Simulation summary

Crystal  Space group  System  Functional  Remark  Result
Cd3Se2S  Cc  Ag interstitial defect  a hydrogen-like model (on r2SCAN+rVV10's band mass)  a hydrogen-like estimate  depth ΔE of the deepest defect level from the closer of Ec and Ev 0.02 eV
Gd3SbO3  C2/m  -  r²SCAN  -  lattice vibrational free energy at 50 K 41 meV/atom; lattice vibrational free energy at 100 K 38 meV/atom; lattice vibrational free energy at 200 K 20 meV/atom; lattice vibrational free energy at 298 K -6 meV/atom; lattice vibrational free energy at 600 K -129 meV/atom; lattice vibrational free energy at 1000 K -350 meV/atom
LiBaZr2F11  I4/m  -  r²SCAN  -  absolute value of the nuclear quadrupole coupling constant of barium 17.2 MHz; position of the highest-frequency peak in the barium NQR spectrum 8.61 MHz; electric field gradient (EFG) Vzz at zirconium nuclei 7.40 ×10²¹ V/m²; EFG asymmetry (Zr) 0.22; absolute value of the nuclear quadrupole coupling constant of zirconium 31.5 MHz; position of the highest-frequency peak in the zirconium NQR spectrum 9.37 MHz
Y2Rh3IrSi4  P-4m2  -  r²SCAN  -  shear modulus 101 GPa; Young's modulus of elasticity 253 GPa; Poisson ratio 0.25; volumetric mass density 8.07 g/cm3; bulk modulus 170 GPa; Ranganathan–Ostoja-Starzewski anisotropy index 0.19
Sc5Rh6Ga  Immm  -  r²SCAN  -  imaginary dielectric function ε2 (interband only) at 3 eV 8.1; imaginary dielectric function ε2 (interband only) at 5 eV 15
R-3m KNdS2(10-14) on P21/c As2Se3(010)  -  -  r2SCAN+rVV10  -  interface separation energy 0.40 J/m2; shortest interatomic distance across the interface 3.11 Å; interface dipole -0.55 eV
Tl2BiP2S7  C2/c  -  r2SCAN+rVV10  -  formation energy from the elements -0.47 eV/atom
GaAl3O6  P-1  -  r²SCAN  -  energy above hull (E_hull) 12 meV/atom; cohesive energy (E_coh) 6.06 eV/atom; volumetric mass density 4.27 g/cm3
MnAu3Zn4  C2/m  -  r²SCAN  -  N_3d(EF) of Mn in states/(eV·Mn atom) 0.44; N_5d(EF) of Au in states/(eV·Au atom) 0.067; N_3d(EF) of Zn in states/(eV·Zn atom) 0.005
MoSi2-type Ti2Pd  I4/mmm  -1.5% biaxial strain in the (110) plane  HSE  -  N(E) within ~0.2 eV of EF 0.442 states/eV per atom; average electron speed at the Fermi level 5.811 10⁵ m/s; energy difference ΔE with respect to the unstrained lattice 6.221 meV/atom; mean biaxial stress (tension positive) -4.075 GPa
Lu2Zn17  R-3m  -  r²SCAN  -  density of states at the Fermi level 0.21 per eV per atom
Ba2Ca(BO3)2  C2/m  holes  HSE06 with spin–orbit coupling  -  Seebeck coefficient α for a doping density of 1e+18/cm³ at 300 K 690 μV/K; Seebeck coefficient α for a doping density of 1e+19/cm³ at 300 K 492 μV/K; Seebeck coefficient α for a doping density of 1e+20/cm³ at 300 K 298 μV/K; Seebeck coefficient α for a doping density of 1e+21/cm³ at 300 K 132 μV/K
ordered LaPt2Sb0.5As1.5  P-4m2  -  r²SCAN  -  average Bader volume of La 21.6 Å³; average Bader volume of Pt 22.3 Å³; average Bader volume of Sb 20.3 Å³; average Bader volume of As 18.1 Å³
Sr2BiTaO6  Amm2  at the lattice parameters of Ba2BiTaO6  r²SCAN  doubtful  effective mass of electrons 1.26 m0
Sr2Mg3Cu2  C2/m  (20-1)-oriented surface, terminated by Mg over Cu, Mg and Cu  r²SCAN  -  vacuum work function 3.60 eV
AgTi2(AsO4)3  R-3c  -  r²SCAN  -  electric field gradient (EFG) Vzz at arsenic nuclei 2.60 ×10²¹ V/m²; EFG asymmetry (As) 0.47; absolute value of the nuclear quadrupole coupling constant of arsenic 19.6 MHz; position of the highest-frequency peak in the arsenic NQR spectrum 10.1 MHz
MgPd7Sb2As2  I4/mmm  121Sb Mössbauer spectrum  r²SCAN  -  Sb Mössbauer shift δ (w.r.t. InSb) -1.62 mm/s; nuclear quadrupole coupling constant of antimony 3.37 mm/s; electric field gradient (EFG) Vzz at antimony nuclei -7.68 ×10²¹ V/m²; EFG asymmetry (Sb) 0.00
rhombohedral Sb2Te3(0001)/trigonal La2O2Se(0001)  -  -  r2SCAN+rVV10  -  interface separation energy 0.42 J/m2; shortest interatomic distance across the interface 3.54 Å; interface dipole 0.15 eV
C14H10Ag2N2O9  C2/c  -  r2SCAN+rVV10  -  energy above hull (E_hull) 392 meV/atom; cohesive energy (E_coh) 4.97 eV/atom; volumetric mass density 2.54 g/cm3
ordered In0.5Al0.5P0.125As0.875  R3m  neutral missing In atom (site 1 of 4), 48-atom cell, chemical potentials of the pure elements  r2SCAN+D3(BJ)  doubtful: it includes the strain energy of another functional's geometry  energy of formation 3.79 eV
YZr3O3N3  I213  -  r²SCAN  -  computed band-gap energy 2.62 eV
silver monofluoride  -  two-dimensional (2D) nanosheet  r²SCAN  -  ionisation energy 5.73 eV
Sc5PtGa4  P4/mmm  -  r²SCAN  -  imaginary dielectric function ε2 (interband only) at 0.5 eV 27; imaginary dielectric function ε2 (interband only) at 0.75 eV 30; imaginary dielectric function ε2 (interband only) at 1 eV 44; imaginary dielectric function ε2 (interband only) at 1.25 eV 43; imaginary dielectric function ε2 (interband only) at 1.5 eV 34; imaginary dielectric function ε2 (interband only) at 2 eV 22
SrCu3  Pmmn  -  r²SCAN  -  N_4d(EF) of Sr in states/(eV·Sr atom) 0.44; N_3d(EF) of Cu in states/(eV·Cu atom) 0.077